{"formula": "tetragonal Nb4CoSi", "sg": "No. 124", "case": "(100) slab, outermost layer half a plane of Si, subsurface Nb", "xc": "r2SCAN", "scalar surface stress ½ Tr f (positive if tensile) [N/m]": 3.0}
{"formula": "Al(111) on KCl(110) (rock salt structure)", "xc": "r2SCAN+rVV10", "interfacial separation [angstrom]": 2.93}
{"formula": "SnPtS2TeSe", "sg": "C2/m", "case": "+2.4% uniaxial strain along [010]", "xc": "r2SCAN+D3(BJ)", "maximum first-shell S–neighbour separation r_max [angstrom]": 2.642, "⟨ε⊥⟩ [%]": -1.123}
{"formula": "monoclinic BaLaTcN4", "sg": "No. 11", "xc": "r2SCAN", "EFG Vzz (Ba) [×10²¹ V/m²]": -6.95, "asymmetry parameter of the electric field gradient at Ba": 0.35, "modulus of the barium nuclear quadrupole coupling e²Qq/h [MHz]": 39.7, "highest Ba NQR frequency [MHz]": 20.2, "EFG Vzz (La) [×10²¹ V/m²]": 11.7, "asymmetry parameter of the electric field gradient at La": 0.69}